First-principles data

Li2MnS3 (space group C2/m) was studied in r2SCAN+rVV10, where its magnetic moment equals 0.00 μB/formula unit. ZnFeGaO4 (space group Imma) was studied in r2SCAN+U, where its total spin moment equals 0.00 μB/formula unit. Within r2SCAN meta-GGA, Y5N4 (space group C2/m) is found to have a total spin moment of 0.00 μB per formula unit. Within r2SCAN meta-GGA, CaBi4Si3O13 (space group P6_3) is found to have a magnetic moment of 0.00 μB per formula unit. Co3Si (space group Fm-3m) was studied in DFT (PBEsol), where its magnetic moment per formula unit equals 3.77 μB. Within r2SCAN meta-GGA, KNaSO4 (space group P-3m1) is found to have a magnetic moment per formula unit of 0.00 μB. spinel CdCr2O4 (space group Fd-3m) was studied in DFT (PBE) (remark: other calculations of this phase find no net moment), where its magnetic moment equals 6.00 μB/formula unit. K2Mn2Ge2O7 (space group P-31m) was studied in PBE+U, where its total magnetic moment equals 0.00 μB/formula unit. Nb2NiSi2 (space group C2/m) was studied in r2SCAN meta-GGA, where its total magnetic moment equals 0.00 μB per formula unit. Within r2SCAN meta-GGA, TiAgZn4 (space group P4/mmm) is found to have a magnetic moment per formula unit of 0.00 μB. Within rev-vdW-DF2, ZnRe2O8 (space group P-3m1) is found to have a net magnetic moment of 0.00 μB per formula unit. Within r2SCAN meta-GGA, NdRhSi3 (space group I4mm) (remark: 4f moments left out) is found to have a total spin moment of 0.00 μB/formula unit.